Calculated properties

* Ba2CoIr [R3m]: r2SCAN+rVV10 total DOS at the Fermi energy calculated with SOC 0.43 per eV per atom
* Nd3Os2O10 [C2/m]: r2SCAN meta-GGA (remark: 4f levels left out) total DOS at the Fermi energy calculated with SOC 0.22 per eV per atom
* La2InGaTe5 [Cmc21]: r2SCAN+rVV10 total DOS at the Fermi energy calculated with SOC 0.13 per eV per atom
* Co3Ni2Ir4 [C2/m]: r2SCAN meta-GGA total DOS at the Fermi energy calculated with SOC 0.96 per eV per atom, atomization energy per atom with SOC 5.35 eV/atom
* Ga2BiAs [R3m]: r2SCAN+rVV10 total DOS at the Fermi energy calculated with SOC 0.05 per eV per atom
* SrSn [Cmcm]: r2SCAN meta-GGA total DOS at the Fermi energy calculated with SOC 0.38 per eV per atom
* Ba2Pt3Ge5 [Ibam]: r2SCAN meta-GGA total DOS at the Fermi energy calculated with SOC 0.36 per eV per atom
* Sb3Te [Pmm2]: r2SCAN+rVV10 total DOS at the Fermi energy calculated with SOC 0.50 per eV per atom